Computed values

formula; symmetry; case; functional; valence-band deformation potential [eV]
stannite-type copper zinc silicon sulfide; -; -; strained cells' levels (r2SCAN, without spin-orbit coupling); 1.3
orthorhombic ZnGeAsP; I2_12_12_1, no. 24; -; strained cells' levels (r2SCAN, without spin-orbit coupling); 1.9
2H-LiTaSe2; -; temperature: 300, bands: hse06, carriers: holes, doping: 19; strained cells' levels (r2SCAN, without spin-orbit coupling); 3.5
rhombohedral Mg7Si2Bi2; R-3m, no. 166; temperature: 900, bands: hse06, carriers: holes, doping: 19; strained cells' levels (r2SCAN, without spin-orbit coupling); 2.7